Task: estimate the r2SCAN result for Ta5CrRu4 (space group P4/mmm).
Answer: L* 79, color coordinate a* -1, CIELAB yellow-blue coordinate b* 0.00 and CIELAB chroma C* 1

Task: estimate the r2SCAN result for SrIrPdSn2 (space group P4/nmm).
Answer: L* 79, color coordinate a* 1, CIELAB yellow-blue coordinate b* 14 and CIELAB chroma C* 14

Q: What does r²SCAN+rVV10 give for Y4BiSe3 (space group Cmmm)?
A: The L* is 58, the color coordinate a* is 10, the CIELAB yellow-blue coordinate b* is -2 and the CIELAB chroma C* is 10.

Q: What does r2SCAN give for Ru5Ir (space group Cm)?
A: The L* is 87, the color coordinate a* is -2, the CIELAB yellow-blue coordinate b* is -2 and the CIELAB chroma C* is 3.